monoclinic MoW₃S₂Se₆ (Pm) by GFN1-xTB (tight binding) → cell volume V 221.9 Å³, number of formula units Z 1
Te8S (C2) by r2SCAN+rVV10 → cell volume V 593.6 Å³, number of formula units Z 2